Computed values

## ScHfIrCo [F-43m, No. 216]
r²SCAN results
remark: doubtful: it includes the strain energy of another functional's geometry
heat of formation: -0.8 eV per atom